First-principles data

When rhombohedral potassium niobate (space group R3m) is calculated with vdW-DF, the unit cell volume (hexagonal axes, 15 atoms) is 207.2 Å³.
We ran MACE-MPA-0 (machine-learned potential) on GdNiSb (space group F-43m) and found that its volume of the unit cell (Z = 4) is 263.8 Å³.
We ran r2SCAN+U on Li3Ni5O10 (space group P-1) and found that its cell volume is 166.3 Å³ and its number of atoms in the cell is 18.
When LaAlS3 (space group C2/c) is calculated with r2SCAN+rVV10, the unit cell volume is 984.4 Å³ and the number of atoms in the cell is 40.
We ran SevenNet-0 (machine-learned potential) on Al3SbS4Se2 (space group Cm) and found that its volume of the conventional unit cell (20 atoms) is 530.9 Å³.
When CdSn4S2Te3 (space group I4/mmm) is calculated with DFT-r2SCAN, the unit cell volume (20 atoms) is 577.7 Å³.
We ran r2SCAN+rVV10 on Ba3In2As4 (space group Pnnm) and found that its unit-cell volume (Z = 2) is 579.6 Å³ and its volume per atom is 32.20 Å³.
When Mn5Ga2Al (space group I4/mmm) is calculated with rVV10 (remark: not the ground state), the unit cell volume (16 atoms) is 205.4 Å³ and the volume per atom is 12.84 Å³.